r2SCAN+U+rVV10 run on Hg3VO2F6 (C2/m) finished: hole mass m_h along the layers = 9.0 m_0, density-of-states mass m_d* for holes = 8.2 m_0, 300 K effective density of valence-band states N_V = 5.9e+20 cm^-3, energy offset ΔE to the next same-spin valence band = 0.98 eV, E_VBM − E_VBM(opposite spin) = 1.06 eV